When Ir7In intermetallic (Fm-3m) is calculated with HSE06 (remark: doubtful), the near-Fermi-level density of states (DOS, window half-width ≈ 0.2 eV) is 0.701 states/eV per atom.

We ran r2SCAN on GeSiO4 (Fdd2) and found that its reciprocal of the direction-averaged inverse hole effective mass is 2.795 m_e.

We ran PBEsol on ZrAuIn2 intermetallic (P4/mmm) and found that its softest optical mode frequency at q = 0 (negative if unstable) is 62.02 cm^-1.

When the (111) surface of Y2CoF8 (C2/m) (ending in 2 F over F) is calculated with r²SCAN+U, the Co magnetic moment (topmost sites, within atomic spheres) is 2.60 Bohr magnetons.

When MgIn2SiN4 (P2_1/m) is calculated with r2SCAN, the heat of formation is -0.39 eV per atom.

When Ti2AgCuAl2 intermetallic (P-6m2) is calculated with r2SCAN, the ρλ along the c-axis is 4.936 10⁻¹⁶ Ω m².

We ran PBEsol on La3Pd4Ga4 intermetallic (Immm) and found that its volume is 20.7 A^3/atom.

When CaNi(SeO4)2 (R-3) is calculated with r²SCAN+U (remark: has imaginary modes; without LO-TO splitting), the top zone-centre optical mode is 898 cm^-1.

When Ni5Zn2Si (nickel zinc silicide) (I4/mmm) is calculated with r2SCAN, the worst-axis ρ0λ is 11.9 ×10⁻¹⁶ Ω m².

When GaAlO3 (gallium aluminum oxide) (R32) (at 600 K) is calculated with r2SCAN, the frequency below which phonons contribute 50% of κL is 96 cm^-1 and the frequency below which phonons contribute 90% of κL is 355 cm^-1.

When AuSeO3 (P-1) is calculated with r²SCAN+rVV10, the F_vib(50 K) is 64 meV per atom, the F_vib(100 K) is 61 meV per atom, the F_vib(200 K) is 47 meV per atom, the F_vib(298 K) is 25 meV per atom, the F_vib(600 K) is -77 meV per atom and the F_vib(1000 K) is -268 meV per atom.

We ran r2SCAN on AuMoN (gold molybdenum nitride) (P-31m) and found that its heat of formation is -0.26 eV per atom.